{"compound": "Ga2In5As2Sb5", "space_group": "R3m", "method": "MACE-MPA-0 (machine-learned potential)", "G_H [GPa]": 19.77, "modulus of elasticity (Hill average) [GPa]": 51.68, "stiffness matrix element C11 [GPa]": 76.91, "stiffness matrix element C12 [GPa]": 31.16, "stiffness matrix element C13 [GPa]": 25.81, "stiffness matrix element C33 [GPa]": 82.52}
{"compound": "orthorhombic ordered Sn0.125Ge0.125Si0.75", "space_group": "Pmm2, orthorhombic", "system": "neutral Vac_{Sn} center, cell size N_atoms = 32", "method": "r²SCAN", "remark": "doubtful", "M_tot per cell [μB]": 0.074}
{"compound": "Sr2MgAs2", "space_group": "Ibam", "method": "Boltzmann equation in r²SCAN+rVV10", "coherence fraction κ_C/(κ_P + κ_C) at 300 K from r2SCAN BTE calculations [%]": 6.08, "κ_lat anisotropy (most conductive over least conductive direction) at T = 300 K in r2SCAN with a dispersion correction": 1.59, "lowest directional κ_L at 300 K (r2SCAN+vdW) [W/m·K]": 2.06, "r2SCAN+vdW average phonon linewidth-to-frequency ratio at 300 K [%]": 1.7, "mean κ_lat at T = 300 K obtained by solving the phonon Boltzmann equation with r2SCAN force constants [W/m·K]": 2.63}
{"compound": "monoclinic CsRbBe2As2", "space_group": "Cm, monoclinic", "method": "r²SCAN+rVV10 shifted to the HSE06 gap", "refractive index at 589 nm at 30° to the c axis": 2.27, "refractive index n at 46° from [100] (λ = 589 nm)": 2.78, "refractive index n along [010] at λ = 589 nm": 2.99}
{"compound": "hexagonal Mo2Ni3Ge", "space_group": "P63/mmc, hexagonal", "method": "r²SCAN", "per-atom electron population of the occupied Ge(4p) states": 3.1, "normalized first moment of the occupied Ge 4p projected density of states about E_F [eV]": -4.62}
{"compound": "orthorhombic BaGeF4", "space_group": "Amm2, orthorhombic", "method": "PBEsol", "wavenumber of the lowest-lying optical phonon at the Brillouin zone centre (negative if imaginary) [cm^-1]": 72.64, "one-third of the trace of the high-frequency dielectric tensor": 2.668, "direction-averaged n(0)": 1.633}
{"compound": "ZrGeO4", "space_group": "I41/a", "system": "Li substituting for Zr, 1 in 8", "method": "MS1", "calculated maximum bandgap in the neighbourhood of the Fermi energy [eV]": 3.919, "calculated E_gap (HOMO-LUMO) [eV]": 0.000}
{"compound": "orthorhombic MgNiSi2", "space_group": "Cmcm, orthorhombic", "method": "r²SCAN", "absorption cross section per particle volume (C_abs/V) for a small sphere immersed in water, 400 to 700 nm [μm²/μm³]": 11, "absorption cross section per particle volume (C_abs/V) for a small sphere immersed in water, 700 to 1350 nm [μm²/μm³]": 3.4}